Simulation summary

MgAgZn₂ [Fm3̄m, No. 225] was studied in PBE, where its conventional cell volume equals 262.4 Å³ and its number of atoms in the cell equals 16.

Within r2SCAN+rVV10, InMoO₄(O₂) [P2₁/m, No. 11] is found to have a conventional cell volume of 518.4 Å³ and a number of formula units Z of 4.

Within HSE06, monoclinic Sr₂CaWO₆ is found to have a conventional cell volume of 276.8 Å³ and a number of formula units Z of 2.

marcasite-type RuTe₂ [Pnnm, No. 58] was studied in r2SCANh, where its conventional cell volume (6 atoms) equals 137.1 Å³.

Eu₂RhPd [P2₁/m, No. 11] was studied in r²SCAN, where its conventional cell volume equals 199.0 Å³, its number of formula units Z equals 2 and its volume per atom equals 24.87 Å³.

Within r2SCAN+U, GeW₆O₁₈ [Amm2, No. 38] is found to have a conventional cell volume (150 atoms) of 2192 Å³.

K₄Ag₃Cl₁₀ [I4/mmm, No. 139] was studied in r2SCAN+rVV10, where its conventional cell volume (Z = 2) equals 891.1 Å³ and its volume per atom equals 26.21 Å³.

Within PBEsol, In₂BiSb₃ [P6̄m2, No. 187] is found to have a conventional cell volume of 165.8 Å³, a number of atoms in the cell of 6 and a volume per atom of 27.63 Å³.

UAl₃ [Pm3̄m, No. 221] was studied in PBEsol (remark: not the ground state), where its conventional cell volume equals 75.06 Å³, its number of formula units Z equals 1 and its volume per atom equals 18.76 Å³.

CoMn₂F₆ [P2/m, No. 10] was studied in r2SCAN+U, where its conventional cell volume equals 225.2 Å³, its number of formula units Z equals 2 and its volume per atom equals 12.51 Å³.

Ga2AlAsSb2 [Imm2] was studied in PET-MAD-S 1.6+D3(BJ) (machine-learned potential), where its conventional cell volume (12 atoms) equals 317.5 Å³.

Within HSE06, Ga₃AlAsSb₃ [Cm, No. 8] is found to have a conventional cell volume of 439.0 Å³ and a number of formula units Z of 2.

BaLaRh₄ [F4̄3m, No. 216] was studied in r²SCAN, where its conventional cell volume equals 463.9 Å³ and its number of atoms in the cell equals 24.

Within r2SCAN+rVV10, SnNbS2 [R-3m] is found to have a conventional cell volume (hexagonal axes, Z = 12) of 1022 Å³.

Within PBE, CdMnTe₂ [I4̄2d, No. 122] (remark: not the ground state) is found to have a conventional cell volume of 543.9 Å³ and a number of formula units Z of 4.

TaNbO4 [Pc] was studied in r²SCAN, where its conventional cell volume equals 140.4 Å³ and its number of formula units Z equals 2.

Within PET-MAD-S 1.6 (machine-learned potential), NaMg₄As₃ [R3̄m, No. 166] is found to have a conventional cell volume (hexagonal axes, 24 atoms) of 551.6 Å³ and a volume per atom of 22.98 Å³.

PdGe₂ [Fm3̄m, No. 225] was studied in r²SCAN, where its conventional cell volume (Z = 4) equals 217.3 Å³.

ZrPtNiCu [Pmmm, No. 47] was studied in HSE03, where its conventional cell volume equals 58.58 Å³ and its number of atoms in the cell equals 4.

Within r²SCAN, Cs₂RuO₄ [Pnma, No. 62] is found to have a conventional cell volume of 634.2 Å³ and a number of formula units Z of 4.

W₂VB₄ [Immm, No. 71] was studied in HSEsol, where its conventional cell volume equals 126.8 Å³, its number of atoms in the cell equals 14 and its volume per atom equals 9.058 Å³.

Within PET-OMat-S (machine-learned potential), TiWAgCu2 [I4mm] is found to have a conventional cell volume of 147.4 Å³ and a number of atoms in the cell of 10.

Within PBEsol, TiNiSi-type LaPdSn is found to have a conventional cell volume (12 atoms) of 283.4 Å³ and a volume per atom of 23.62 Å³.

Within PET-MAD-S 1.6+D3(BJ) (machine-learned potential), Cd₂MgZn₃S₂Se₄ [P1, No. 1] is found to have a conventional cell volume of 283.7 Å³ and a number of formula units Z of 1.